| formula | theory | remark | result | experimental value |
|---|---|---|---|---|
| cubic SrF2(111) covered by rhombohedral RbErS2(0001) | r2SCAN+rVV10 | - | separation work 0.211 J m⁻²; shortest nearest-neighbor distance across the interface 3.02 Å; interface dipole (ID) -0.405 eV | - |
| tetragonal CuGaTe2(110) covered by antiperovskite Na3OCl(110) | r2SCAN+rVV10 | - | separation work 1.04 J m⁻²; shortest nearest-neighbor distance across the interface 1.81 Å; interface dipole (ID) -3.12 eV | - |
| rhombohedral Ti2O3(01-12) covered by cubic ScS(100) | r2SCAN+rVV10 | - | separation work 1.82 J m⁻²; shortest nearest-neighbor distance across the interface 2.10 Å; contact potential V_c -0.208 eV | - |
| Al(111) on NaCl(001) (rock salt structure) | r2SCAN+rVV10 | this method failed a lab check: a work of adhesion's change between two substrates | ideal work of separation (W_sep) 0.25 J m⁻²; work of adhesion (capped at twice the metal surface energy) 0.25 J m⁻²; equilibrium contact angle 139 deg | Al on NaCl: work of adhesion 0.334 J/m² |
| tetragonal HfO2(001) covered by tetragonal RuIn3(001) | r2SCAN+rVV10 | - | separation work 0.536 J m⁻²; shortest nearest-neighbor distance across the interface 2.32 Å; interface dipole (ID) -0.0280 eV | - |
| β-FeSi2(110) covered by tetragonal Ta2Si(101) | r2SCAN+rVV10 | this method failed a lab check: work of separation | separation work 3.94 J m⁻² | - |
| rhombohedral Th3N4(0001) covered by cubic YN(100), lattice match 2 | r2SCAN+rVV10 | - | separation work 1.31 J m⁻²; shortest nearest-neighbor distance across the interface 2.42 Å; interface dipole (ID) -0.595 eV | - |
| Pnma Ni2Si(001) on Fm-3m Cu(100), fit 4 | r2SCAN+rVV10 | - | separation work 3.52 J m⁻²; shortest nearest-neighbor distance across the interface 2.35 Å; contact potential V_c 0.0268 eV | - |